DFT results

Formula  Space group  Functional  Result
La2Pt2GeSi5  P4mm, #99  PBEsol  unit cell volume 183.1 Å³; number of atoms in the cell 10
SnGeSi2O8  C2/m, #12  r2SCAN+rVV10  volume of the conventional unit cell 218.7 Å³; number of formula units Z 2